First-principles data

With r2SCAN+rVV10 with HSE06 band edges, we obtain for Fm-3m CaTe(100) on F-43m InSb(110) a ΔEv (film relative to the substrate) of -0.814 eV and a ΔEc (film relative to the substrate) of 1.12 eV.
With DFT-r2SCAN, we obtain for a Si_La center in hexagonal lanthanum oxide (P3̄m1, #164) a trap level Et − Ev (1+/1-) of 3.95 eV.
Calculations on the hexagonal BN(0001)/layered LiNbO₂(0001) interface with r2SCAN+rVV10 with HSE06 band edges yield a ΔEv (film relative to the substrate) of -5.08 eV and a ΔEc (film relative to the substrate) of -1.92 eV.
With DFT-r2SCAN, we obtain for the Yb-Pd-Ga compound YbPdGa₂ (Cmcm, #63) a principal component of the electric field gradient at the palladium site of -5.70 ×10²¹ V/m², a Pd-site field-gradient asymmetry parameter of 0.58, a magnitude of the Pd quadrupole coupling constant of 91.0 MHz, a highest pure quadrupole resonance frequency of palladium of 25.8 MHz, a principal component of the electric field gradient at the gallium site of 4.35 ×10²¹ V/m² and a Ga-site field-gradient asymmetry parameter of 0.44.